Computed values

Formula & Symmetry & Case & Functional & Result \\
\hline
cubic CoAl & P2$_1$3 & (001) face, 9.1 Å slab & DFT (LDA) & N(E) within ~0.2 eV of E$_F$ 1.037 states/eV per atom; spin polarization near E$_F$ -42.88 %; largest single-site spin moment (m$_{max}$) 0.693 Bohr magnetons \\
rhombohedral PbSnSSe & R3m & - & DFT-PBEsol & lowest Γ-point phonon frequency excluding acoustic modes (imaginary reported as negative) 39.72 cm-1 \\
triclinic BaAuS$_6$ & P$\bar{1}$ & - & r2SCAN+rVV10 & average on-site harmonic force constant for barium 63 N/m; average on-site harmonic force constant for gold 182 N/m; average on-site harmonic force constant for sulfur 140 N/m \\
orthorhombic Eu$_2$Au$_3$Al$_4$Si$_2$ & Cmmm & - & DFT-r2SCAN & bandgap calculated with spin–orbit coupling (SOC) 0.00 eV \\
monoclinic Mn$_3$Fe(PO$_4$)$_4$ & Pm & - & r2SCAN+U & elastic stiffness C44 20.7 GPa; elastic stiffness C55 53.3 GPa; elastic stiffness C66 22.2 GPa; elastic stiffness C15 -1.5 GPa; elastic stiffness C25 -4.4 GPa; elastic stiffness C35 -1.2 GPa \\
rhombohedral Y$_8$Pt$_3$Se$_4$S & R$\bar{3}$m & - & DFT-r2SCAN & lightness (L*) 54; a* 0.00; colour coordinate b* -5; C* value in CIELAB color space 5 \\
rhombohedral LaCl$_2$I & R$\bar{3}$m & - & PET-OMAD-S+D3(BJ) (machine-learned potential) & lowest Γ-point phonon frequency excluding acoustic modes (imaginary reported as negative) 55.35 cm-1 \\
tetragonal Ni$_8$Pd & I4/mmm & - & DFT-r2SCAN & elastic shear modulus 98.3 GPa; E 256 GPa; lateral contraction ratio ν 0.30; calculated density 9.61 g/cm3; bulk modulus under hydrostatic loading 214 GPa; universal elastic anisotropy (A$_U$) 0.63 \\